Computed values

crystal, method, result
bilayer with PtSSe on top of WSi2N4, r2SCAN+rVV10, binding energy between the layers 17.5 meV/Å^2; vdW gap width 3.41 angstrom; interfacial dipole step ΔV 0.159 eV
bilayer with YOI on top of PbBi2Te4, r2SCAN+rVV10, binding energy between the layers 11.56 meV/Å^2; vdW gap width 3.795 angstrom; interfacial dipole step ΔV -0.10 eV
MoO3 on ZrNCl, r2SCAN+rVV10, binding energy between the layers 8.75 meV/Å^2
bilayer with MoSe2 on top of WSeTe, r2SCAN+rVV10, binding energy between the layers 17.80 meV/Å^2; vdW gap width 3.726 angstrom; interfacial dipole step ΔV 0.124 eV
bilayer with ZrSSe on top of ZrSe2, r2SCAN+rVV10, binding energy between the layers 13.85 meV/Å^2; vdW gap width 3.401 angstrom; interfacial dipole step ΔV 0.001 eV